First-principles data

r2SCAN+U predicts that FePO4·H2O [C2/c] has an average spin moment m_s per Fe site including the moments it induces of 5 μ_B.
DFT-r2SCAN predicts that Mn2FeSbO6 [P21/c] has an average spin moment m_s per Mn site including the moments it induces of 4.92 μ_B and an average spin moment m_s per Fe site including the moments it induces of 4.85 μ_B.
r2SCAN+U predicts that MnGaF5·2H2O [Imma] has an average spin moment m_s per Mn site including the moments it induces of 5 μ_B.
r2SCAN+U gives MnBiSbO6 [P-31c] an average spin moment m_s per Mn site including the moments it induces of 3 μ_B.
r2SCAN+U gives CrSrKO4 [Pnma] an average spin moment m_s per Cr site including the moments it induces of 1 μ_B.
DFT-r2SCAN predicts that AlCr2 [I4/mmm] (remark: The state that began with all its spins parallel has lost its moments, and lies 279 meV per spin above this order in r2SCAN, which is far less than parallel spins do in the model. So its spins don't follow the model, and none of these values can be relied on) has an average spin moment m_s per Cr site including the moments it induces of 2.43 μ_B.
r2SCAN+U predicts that VHfCa2O6 [C2/m] has an average spin moment m_s per V site including the moments it induces of 1 μ_B.
DFT-r2SCAN gives RuIn2BiO8 [Cmmm] an average spin moment m_s per Ru site including the moments it induces of 1 μ_B.